crystal & space group & functional & result \\
\hline
Sr2NF & No. 227 & SevenNet-l3i5 (machine-learned potential) & cell volume 1238 Å³; number of atoms in the cell 64 \\
TiCrMn & No. 38 & DFT (r2SCAN) & cell volume (Z = 8) 328.1 Å³ \\
RuAuNi4Si6 & Pmm2 & WC & cell volume (Z = 1) 150.1 Å³; volume per atom 12.51 Å³ \\
TiSi & No. 65 & DFT-PBEsol & cell volume 56.49 Å³; number of atoms in the cell 4 \\